Simulation summary

Formula; Space group; Case; Functional; Remark; Result
CoO2; C2/m; -; r2SCAN+U+rVV10; -; "second-order elastic constant C11 360 GPa; second-order elastic constant C12 114 GPa; second-order elastic constant C13 22.9 GPa; second-order elastic constant C22 291 GPa; second-order elastic constant C23 21.7 GPa; second-order elastic constant C33 51.8 GPa"
MgWO₄ (magnesium tungstate); Cmcm, orthorhombic; -; r2SCAN; -; "transverse elastic wave velocity in the polycrystal 2.806 km/s; Debye temperature from elastic wave velocities 391.4 K"
Na2Ge3P3; C2/m; Na vacancy, site 4i at 0.17 0 0.36; HSE06; further charges may be stable; "(0/−) level relative to the valence band maximum 0.05 eV; (0/−) level's depth below the conduction band minimum 1.67 eV"
InVCl₄; C2/c, monoclinic; -; r2SCAN + SOC; -; m_orb(V) for M ∥ b -0.038 μ_B
Sc3As2Se; Immm; -; r2SCAN; -; "width of the photon-energy range with hyperbolic dispersion 0.00 eV; average interband contribution to Im(ε) in the 800–2500 nm range 2.2"
BaCuScS3; Cmcm; -; r2SCAN + SOC; The undoped crystal's own electrons and holes change the coefficient by 10 μV/K or more up to 10¹⁸ per cm³ at 900 K, and the second set's often at heavier doping and lower temperature too. Those values hang on the gap, and on giving electrons and holes the same relaxation time. r2SCAN usually makes a gap too narrow. HSE06 gives these bands a gap of 1.76 eV; "σaa/τ at zero doping and T = 600 K 0.00028 ×10¹⁸ per Ω m s; σaa/τ at zero doping and T = 900 K 0.016 ×10¹⁸ per Ω m s; b-axis electrical conductivity per relaxation time σ/τ of the undoped material at 600 K 7.6e-05 ×10¹⁸ per Ω m s; b-axis electrical conductivity per relaxation time σ/τ of the undoped material at 900 K 0.0044 ×10¹⁸ per Ω m s; c-axis electrical conductivity per relaxation time σ/τ of the undoped material at 600 K 0.00011 ×10¹⁸ per Ω m s; c-axis electrical conductivity per relaxation time σ/τ of the undoped material at 900 K 0.0065 ×10¹⁸ per Ω m s"
BaFeF₄; Cmc2₁, orthorhombic; -; r2SCAN+U shifted to the HSE06 gap; -; "refractive index at 589 nm for light polarized along a 1.58; index of refraction along b at a wavelength of 589 nm 1.55; refractive index along the c axis at 589 nm 1.57"
Y₂RhTe; R3m, rhombohedral; -; r2SCAN+rVV10; -; N(EF) with SOC 0.61 per eV per atom
PdCu₆Ge; P6̄m2, hexagonal; -; r2SCAN; -; ΔEf -0.05 eV per atom
C₈H₉ClN₂O₃; P1̄, triclinic; -; LDA; doubtful; harmonic mean of the directional hole effective masses 4.656 m_e
Ga₄Se₃S; P6₃mc, hexagonal; -2.4% uniaxial strain along [1-100]; r2SCAN; -; electron effective mass 0.43 m_e
TiVInC; P63mc; -; SevenNet-0 (machine-learned potential); -; lowest ω_opt(Γ) (< 0 if imaginary) 58.50 cm⁻¹